DFT results

C8H7IO in Cc, no. 9 was studied in r2SCAN+rVV10, where its m*_DOS (electrons) equals 16 mₑ, its effective density of states at the conduction band edge at 300 K equals 1.6e+21 per cm³, its energy separation to the next conduction band equals 0.00 eV, its m_h equals 4.2 mₑ, its DOS effective mass m*_DOS (holes) equals 4.7 mₑ and its effective valence band density of states (300 K) equals 2.6e+20 per cm³.
Within r2SCAN+rVV10, FrCuPuSe3 in Cmcm is found to have a m*_DOS (electrons) of 7.3 mₑ, an effective density of states at the conduction band edge at 300 K of 5e+20 per cm³, a gap to the next-higher conduction band in the same spin channel of 0.00 eV, a m_h of 2.4 mₑ, a DOS effective mass m*_DOS (holes) of 3.8 mₑ and an effective valence band density of states (300 K) of 1.9e+20 per cm³.
Within r2SCAN, Na2Ca4ZrNbSi4O17F in P21 is found to have a m*_DOS (electrons) of 20 mₑ, an effective density of states at the conduction band edge at 300 K of 2.2e+21 per cm³, an energy separation to the next conduction band of 0.00 eV, a m_h of 12 mₑ, a DOS effective mass m*_DOS (holes) of 7.9 mₑ and an effective valence band density of states (300 K) of 5.6e+20 per cm³.
Within r2SCAN, Nd2MoTe4O14 in P-1 is found to have a m*_DOS (electrons) of 2.2 mₑ, an effective density of states at the conduction band edge at 300 K of 8.4e+19 per cm³, an energy separation to the next conduction band of 0.20 eV, a m_h of 2.8 mₑ, a DOS effective mass m*_DOS (holes) of 3.7 mₑ and an effective valence band density of states (300 K) of 1.8e+20 per cm³.
Ag2SiSe3 in Cmc21, no. 36 was studied in r2SCAN+rVV10, where its m*_DOS (electrons) equals 0.16 mₑ, its effective density of states at the conduction band edge at 300 K equals 1.6e+18 per cm³, its energy separation to the next conduction band equals 1.02 eV, its m_h equals 0.83 mₑ, its DOS effective mass m*_DOS (holes) equals 1.4 mₑ and its effective valence band density of states (300 K) equals 4.2e+19 per cm³.
Cd4OF6 in P42/nmc, no. 137 was studied in r2SCAN, where its m*_DOS (electrons) equals 0.37 mₑ, its effective density of states at the conduction band edge at 300 K equals 5.7e+18 per cm³, its energy separation to the next conduction band equals 3.20 eV, its m_h equals 6.4 mₑ, its DOS effective mass m*_DOS (holes) equals 14 mₑ and its effective valence band density of states (300 K) equals 1.3e+21 per cm³.
Ag2LiPSe4 in I-4, no. 82 was studied in r2SCAN, where its m*_DOS (electrons) equals 0.23 mₑ, its effective density of states at the conduction band edge at 300 K equals 2.7e+18 per cm³, its energy separation to the next conduction band equals 0.94 eV, its m_h equals 1.1 mₑ, its DOS effective mass m*_DOS (holes) equals 2.6 mₑ and its effective valence band density of states (300 K) equals 1.1e+20 per cm³.
Within r2SCAN+rVV10, needle-like SrHfSe3 in Pnma is found to have a m*_DOS (electrons) of 1.2 mₑ, an effective density of states at the conduction band edge at 300 K of 3.5e+19 per cm³, an energy separation to the next conduction band of 0.00 eV, a m_h of 0.49 mₑ, a DOS effective mass m*_DOS (holes) of 0.59 mₑ and an effective valence band density of states (300 K) of 1.2e+19 per cm³.
NaAl11O17 in R3m was studied in r2SCAN, where its m*_DOS (electrons) equals 0.46 mₑ, its effective density of states at the conduction band edge at 300 K equals 7.8e+18 per cm³, its energy separation to the next conduction band equals 1.37 eV, its m_h equals 19 mₑ, its DOS effective mass m*_DOS (holes) equals 20 mₑ and its effective valence band density of states (300 K) equals 2.2e+21 per cm³.
ScCdTlF6 in Imma, no. 74 was studied in r2SCAN, where its m*_DOS (electrons) equals 2.3 mₑ, its effective density of states at the conduction band edge at 300 K equals 8.9e+19 per cm³, its energy separation to the next conduction band equals 0.57 eV, its m_h equals 9.4 mₑ, its DOS effective mass m*_DOS (holes) equals 9.3 mₑ and its effective valence band density of states (300 K) equals 7.2e+20 per cm³.
Within r2SCAN, Li5NBr2 in Immm, no. 71 is found to have a m*_DOS (electrons) of 0.38 mₑ, an effective density of states at the conduction band edge at 300 K of 5.9e+18 per cm³, an energy separation to the next conduction band of 2.01 eV, a m_h of 6.9 mₑ, a DOS effective mass m*_DOS (holes) of 16 mₑ and an effective valence band density of states (300 K) of 1.7e+21 per cm³.
Within r2SCAN+U, MnLuO3 in P63cm, no. 185 is found to have a m*_DOS (electrons) of 1.0 mₑ, an effective density of states at the conduction band edge at 300 K of 2.6e+19 per cm³, a gap to the next-higher conduction band in the same spin channel of 0.00 eV, an energy offset to the CBM of the other spin channel of 0.61 eV, a m_h of 5.9 mₑ and a DOS effective mass m*_DOS (holes) of 5.3 mₑ.
Within r2SCAN, K2B4O7 in P-1, no. 2 is found to have a m*_DOS (electrons) of 0.63 mₑ, an effective density of states at the conduction band edge at 300 K of 1.3e+19 per cm³, an energy separation to the next conduction band of 0.85 eV, a m_h of 13 mₑ, a DOS effective mass m*_DOS (holes) of 14 mₑ and an effective valence band density of states (300 K) of 1.4e+21 per cm³.
K2Nb3Cl9 in C2/m was studied in r2SCAN+rVV10, where its m*_DOS (electrons) equals 13 mₑ, its effective density of states at the conduction band edge at 300 K equals 1.1e+21 per cm³, its energy separation to the next conduction band equals 0.00 eV, its m_h equals 8.2 mₑ, its DOS effective mass m*_DOS (holes) equals 6.4 mₑ and its effective valence band density of states (300 K) equals 4.1e+20 per cm³.
Li3SbO4 in P2/c, no. 13 was studied in r2SCAN, where its m*_DOS (electrons) equals 0.59 mₑ, its effective density of states at the conduction band edge at 300 K equals 1.1e+19 per cm³, its energy separation to the next conduction band equals 2.10 eV, its m_h equals 2.8 mₑ, its DOS effective mass m*_DOS (holes) equals 8.2 mₑ and its effective valence band density of states (300 K) equals 5.9e+20 per cm³.
NbTaLi2Se4 in P-6m2, no. 187 was studied in r2SCAN, where its m*_DOS (electrons) equals 1.9 mₑ, its effective density of states at the conduction band edge at 300 K equals 6.5e+19 per cm³, its energy separation to the next conduction band equals 0.53 eV, its m_h equals 0.70 mₑ, its DOS effective mass m*_DOS (holes) equals 0.68 mₑ and its effective valence band density of states (300 K) equals 1.4e+19 per cm³.
Cs3Zn2CoF9 in R-3m was studied in r2SCAN+U, where its m*_DOS (electrons) equals 3.0 mₑ, its effective density of states at the conduction band edge at 300 K equals 1.3e+20 per cm³, its gap to the next-higher conduction band in the same spin channel equals 0.45 eV, its energy offset to the CBM of the other spin channel equals 0.32 eV, its DOS effective mass m*_DOS (holes) equals 25 mₑ and its effective valence band density of states (300 K) equals 3.2e+21 per cm³.
Sr2FeAmO6 in Fm-3m was studied in r2SCAN+U, where its m*_DOS (electrons) equals 2.4 mₑ, its effective density of states at the conduction band edge at 300 K equals 9.6e+19 per cm³, its gap to the next-higher conduction band in the same spin channel equals 0.94 eV, its energy offset to the CBM of the other spin channel equals 1.12 eV, its m_h equals 2.2 mₑ and its DOS effective mass m*_DOS (holes) equals 3.4 mₑ.
ZnMg8N6 in P63/mcm, no. 193 was studied in r2SCAN, where its m*_DOS (electrons) equals 0.20 mₑ, its effective density of states at the conduction band edge at 300 K equals 2.2e+18 per cm³, its energy separation to the next conduction band equals 1.88 eV, its m_h equals 1.9 mₑ, its DOS effective mass m*_DOS (holes) equals 5.4 mₑ and its effective valence band density of states (300 K) equals 3.1e+20 per cm³.
CdTl2Cl2F2 in I4/mmm, no. 139 was studied in r2SCAN, where its m*_DOS (electrons) equals 0.56 mₑ, its effective density of states at the conduction band edge at 300 K equals 1.1e+19 per cm³, its energy separation to the next conduction band equals 2.87 eV, its m_h equals 0.92 mₑ, its DOS effective mass m*_DOS (holes) equals 3.3 mₑ and its effective valence band density of states (300 K) equals 1.5e+20 per cm³.
Within r2SCAN, ReSrO4F in C2/m, no. 12 is found to have a m*_DOS (electrons) of 2.6 mₑ, an effective density of states at the conduction band edge at 300 K of 1.1e+20 per cm³, an energy separation to the next conduction band of 0.10 eV, a DOS effective mass m*_DOS (holes) of 26 mₑ, an effective valence band density of states (300 K) of 3.3e+21 per cm³ and a ΔE(VB1–VB2) of 0.09 eV.
Within r2SCAN, TlPuS2O8 in C2/m, no. 12 is found to have a m*_DOS (electrons) of 12 mₑ, an effective density of states at the conduction band edge at 300 K of 1e+21 per cm³, a gap to the next-higher conduction band in the same spin channel of 0.01 eV, an energy offset to the CBM of the other spin channel of 1.58 eV, a DOS effective mass m*_DOS (holes) of 30 mₑ and an effective valence band density of states (300 K) of 4.1e+21 per cm³.
In2CaBa2O6 in I4/mmm, no. 139 was studied in r2SCAN, where its m*_DOS (electrons) equals 0.37 mₑ, its effective density of states at the conduction band edge at 300 K equals 5.6e+18 per cm³, its energy separation to the next conduction band equals 1.86 eV, its m_h equals 1.0 mₑ, its DOS effective mass m*_DOS (holes) equals 2.0 mₑ and its effective valence band density of states (300 K) equals 6.9e+19 per cm³.
Fr4NaCl5 in R-3m was studied in r2SCAN+rVV10, where its m*_DOS (electrons) equals 0.36 mₑ, its effective density of states at the conduction band edge at 300 K equals 5.5e+18 per cm³, its energy separation to the next conduction band equals 0.29 eV, its m_h equals 25 mₑ, its DOS effective mass m*_DOS (holes) equals 23 mₑ and its effective valence band density of states (300 K) equals 2.8e+21 per cm³.
CdRb2GeBr6 in R-3, no. 148 was studied in r2SCAN+rVV10, where its m*_DOS (electrons) equals 0.64 mₑ, its effective density of states at the conduction band edge at 300 K equals 1.3e+19 per cm³, its energy separation to the next conduction band equals 2.33 eV, its m_h equals 0.68 mₑ, its DOS effective mass m*_DOS (holes) equals 2.1 mₑ and its effective valence band density of states (300 K) equals 7.7e+19 per cm³.
Within r2SCAN+U, RbFeS2O8 in C2/m, no. 12 is found to have a m*_DOS (electrons) of 22 mₑ, an effective density of states at the conduction band edge at 300 K of 2.6e+21 per cm³, a gap to the next-higher conduction band in the same spin channel of 0.04 eV, a m_h of 6.9 mₑ, a DOS effective mass m*_DOS (holes) of 7.4 mₑ and an effective valence band density of states (300 K) of 5.1e+20 per cm³.
Cu2EuSrS2F2 in P4mm, no. 99 was studied in r2SCAN, where its m*_DOS (electrons) equals 0.22 mₑ, its effective density of states at the conduction band edge at 300 K equals 2.6e+18 per cm³, its gap to the next-higher conduction band in the same spin channel equals 0.43 eV, its energy offset to the CBM of the other spin channel equals 0.19 eV, its DOS effective mass m*_DOS (holes) equals 29 mₑ and its effective valence band density of states (300 K) equals 3.8e+21 per cm³.
SrNpO3 in Imma was studied in r2SCAN, where its m*_DOS (electrons) equals 4.6 mₑ, its effective density of states at the conduction band edge at 300 K equals 2.4e+20 per cm³, its gap to the next-higher conduction band in the same spin channel equals 0.00 eV, its m_h equals 5.5 mₑ, its DOS effective mass m*_DOS (holes) equals 14 mₑ and its effective valence band density of states (300 K) equals 1.3e+21 per cm³.
Within r2SCAN, YSrBaSbO6 in P222, no. 16 is found to have a m*_DOS (electrons) of 0.43 mₑ, an effective density of states at the conduction band edge at 300 K of 7.1e+18 per cm³, an energy separation to the next conduction band of 0.13 eV, a m_h of 2.6 mₑ, a DOS effective mass m*_DOS (holes) of 3.5 mₑ and an effective valence band density of states (300 K) of 1.7e+20 per cm³.
Within r2SCAN, Al2Ba4NaB8O18Cl3 in P42nm, no. 102 is found to have a m*_DOS (electrons) of 0.59 mₑ, an effective density of states at the conduction band edge at 300 K of 1.1e+19 per cm³, an energy separation to the next conduction band of 0.39 eV, a m_h of 1.5 mₑ, a DOS effective mass m*_DOS (holes) of 6.0 mₑ and an effective valence band density of states (300 K) of 3.7e+20 per cm³.
Within r2SCAN+rVV10, Li2Cs3Br5 in Imm2, no. 44 is found to have a m*_DOS (electrons) of 0.34 mₑ, an effective density of states at the conduction band edge at 300 K of 4.9e+18 per cm³, an energy separation to the next conduction band of 0.24 eV, a m_h of 1.6 mₑ, a DOS effective mass m*_DOS (holes) of 1.8 mₑ and an effective valence band density of states (300 K) of 6.2e+19 per cm³.
Within r2SCAN+rVV10, C4H7N3O3 in P21/c, no. 14 is found to have a m*_DOS (electrons) of 8.4 mₑ, an effective density of states at the conduction band edge at 300 K of 6.1e+20 per cm³, an energy separation to the next conduction band of 0.00 eV, a DOS effective mass m*_DOS (holes) of 34 mₑ, an effective valence band density of states (300 K) of 4.9e+21 per cm³ and a ΔE(VB1–VB2) of 0.00 eV.